First-principles data

AlNi₂In (space group P4/mmm, #123) by DFT-HSE06 → conventional cell volume 53.80 Å³, number of formula units Z 1
Ga14Se19 (space group C2) by r2SCAN+rVV10 → unit-cell volume (66 atoms) 1651 Å³